{"compound": "monoclinic Ga₂Al₅", "space_group": "#15", "method": "r²SCAN", "unit cell volume (28 atoms) [Å³]": 463.7, "volume per atom [Å³]": 16.56}
{"compound": "tetragonal Ti₃Fe₂Pd", "space_group": "#123", "method": "EAM (force field)", "cell volume [Å³]": 89.57, "number of atoms in the cell": 6, "volume per atom [Å³]": 14.93}
{"compound": "hexagonal MoPb₂", "space_group": "#180", "method": "PET-OMat-S (machine-learned potential)", "volume of the unit cell [Å³]": 202.9, "number of atoms in the cell": 9}
{"compound": "CuAu-type InGaAs₂", "method": "r²SCAN", "volume of the unit cell (4 atoms) [Å³]": 102.2, "volume per atom [Å³]": 25.55}
{"compound": "monoclinic Ta₂Nb₃Fe", "space_group": "#8", "method": "r²SCAN", "volume of the unit cell (12 atoms) [Å³]": 203.3}
{"compound": "Hf2TiN", "space_group": "Immm", "method": "r²SCAN", "cell volume V (Z = 2) [Å³]": 129.5}
{"compound": "MoW5C3Si3", "space_group": "P31m", "method": "SevenNet-0 (machine-learned potential)", "volume of the unit cell [Å³]": 153.9, "number of formula units Z": 1, "volume per atom [Å³]": 12.82}
{"compound": "chalcopyrite AgGaSe₂", "method": "HSEsol", "unit cell volume [Å³]": 386.4, "number of formula units Z": 4}
{"compound": "orthorhombic CdPbPAs", "space_group": "#24", "method": "PBEsol+D3(BJ)", "unit cell volume [Å³]": 440.4, "number of formula units Z": 4}
{"compound": "tetragonal Dy₆Mn₇Al₁₆", "space_group": "#139", "method": "GGA-PBE", "volume of the conventional unit cell (58 atoms) [Å³]": 1024, "volume per atom [Å³]": 17.65}
{"compound": "TaVIr10", "space_group": "C2/m", "method": "HSE", "unit cell volume (Z = 2) [Å³]": 339.0}
{"compound": "tetragonal Ag₂Ru₅", "space_group": "#139", "method": "r2SCAN+SOC", "conventional cell volume (Z = 2) [Å³]": 204.1}
{"compound": "rhombohedral CsMgCl₃", "space_group": "#166", "method": "GGA-PBEsol", "unit-cell volume (hexagonal axes) [Å³]": 1206, "number of atoms in the cell": 45}
{"compound": "orthorhombic Na₂SiO₃", "space_group": "#36", "method": "r2SCAN+rVV10", "unit cell volume (24 atoms) [Å³]": 302.2, "volume per atom [Å³]": 12.59}
{"compound": "CuNi4O8", "space_group": "C2/m", "method": "r2SCAN+U", "cell volume (Z = 2) [Å³]": 270.1}
{"compound": "tetragonal FeTe", "space_group": "#129", "method": "DFT-LDA", "unit-cell volume (4 atoms) [Å³]": 82.94}
{"compound": "vacancy-ordered double perovskite Cs2PbCl6", "space_group": "Fm-3m", "method": "RPBE", "cell volume V (36 atoms) [Å³]": 1310}
{"compound": "rhombohedral HfTaC₂", "space_group": "#166", "method": "r²SCAN", "cell volume V (hexagonal axes) [Å³]": 140.6, "number of atoms in the cell": 12}
{"compound": "tetragonal Fe₃Os₃Ga₂", "space_group": "#115", "method": "r²SCAN", "unit-cell volume (8 atoms) [Å³]": 105.5, "volume per atom [Å³]": 13.19}
{"compound": "tetragonal Al₂SiO₅", "space_group": "#141", "method": "r²SCAN", "unit cell volume (32 atoms) [Å³]": 317.8}
{"compound": "L12 FePd₃", "method": "GGA-PBEsol", "unit-cell volume [Å³]": 56.18, "number of formula units Z": 1}
{"compound": "orthorhombic MgZn₃S₂Se₂", "space_group": "#38", "method": "r2SCAN+rVV10", "volume of the conventional unit cell [Å³]": 346.5, "number of formula units Z": 2}
{"compound": "tetragonal Rh₃Cu", "space_group": "#123", "method": "GGA-PBEsol", "unit cell volume [Å³]": 52.17, "number of atoms in the cell": 4}
{"compound": "tetragonal BaFe₂S₄", "space_group": "#97", "method": "r²SCAN", "cell volume (14 atoms) [Å³]": 347.3}